Computed values

1. rubidium manganese palladium chloride Rb2MnPdCl6 (space group No. 123): r2SCAN+U+rVV10 unit-cell volume 246.4 Å³, number of formula units Z 1
2. Pb2 S1 Se1 (space group No. 38): rVV10 unit-cell volume 227.5 Å³, number of atoms in the cell 8
3. Al4 As2 In1 N3 (space group No. 160): MACE-MPA-0 (machine-learned potential) unit-cell volume (hexagonal axes) 476.9 Å³, number of formula units Z 3, volume per atom 15.90 Å³
4. intermetallic TiRhPtCu (space group No. 47): DFT (r2SCAN) unit-cell volume (Z = 1) 55.20 Å³, volume per atom 13.80 Å³